First-principles data

formula	space group	functional	result
HfNb2In	P4/mmm	DFT-r2SCAN	convex hull distance ΔE_hull 47 meV/atom; E_coh 5.50 eV per atom; electronic density of states at the Fermi level N(E_F) 0.97 per eV per atom; γ_band 9.20 mJ/(mol K²); calculated density 10.16 g/cm³; spin-orbit-corrected formation energy per atom -0.095 eV per atom
NiRhIr2	C2/m	DFT-r2SCAN	convex hull distance ΔE_hull 27 meV/atom; E_coh 6.08 eV per atom; electronic density of states at the Fermi level N(E_F) 1.00 per eV per atom; γ_band 9.44 mJ/(mol K²); calculated density 16.98 g/cm³; spin-orbit-corrected formation energy per atom -0.009 eV per atom
La3Ta2As2N4	I4/mmm	DFT-r2SCAN	convex hull distance ΔE_hull 95 meV/atom; E_coh 6.29 eV per atom; electronic density of states at the Fermi level N(E_F) 0.13 per eV per atom; γ_band 3.4 mJ/(mol K²); calculated density 8.34 g/cm³; spin-orbit-corrected formation energy per atom -1.512 eV per atom
YMg16Al12	I-43m	DFT-r2SCAN	convex hull distance ΔE_hull 5 meV/atom; E_coh 2.65 eV per atom; electronic density of states at the Fermi level N(E_F) 0.39 per eV per atom; γ_band 26.7 mJ/(mol K²); calculated density 2.32 g/cm³
TlAgMnBr5	C2/c	r²SCAN+U+rVV10	convex hull distance ΔE_hull 95 meV/atom; electronic density of states at the Fermi level N(E_F) 0.28 per eV per atom; γ_band 5.28 mJ/(mol K²); calculated density 5.27 g/cm³; spin-orbit-corrected formation energy per atom -0.734 eV per atom
GdThAu2	Pmn21	DFT-r2SCAN	convex hull distance ΔE_hull 4 meV/atom; E_coh 4.97 eV per atom; electronic density of states at the Fermi level N(E_F) 0.85 per eV per atom; γ_band 8.04 mJ/(mol K²); calculated density 12.79 g/cm³; spin-orbit-corrected formation energy per atom -0.814 eV per atom
SrBi(BO3)2	C2/c	DFT-r2SCAN	convex hull distance ΔE_hull 63 meV/atom; E_coh 5.67 eV per atom; electronic density of states at the Fermi level N(E_F) 0.28 per eV per atom; γ_band 6.6 mJ/(mol K²); calculated density 5.19 g/cm³; spin-orbit-corrected formation energy per atom -2.262 eV per atom
Ni2Be4Si	P63mc	DFT-r2SCAN	convex hull distance ΔE_hull 3 meV/atom; E_coh 4.52 eV per atom; electronic density of states at the Fermi level N(E_F) 0.10 per eV per atom; γ_band 1.54 mJ/(mol K²); calculated density 4.90 g/cm³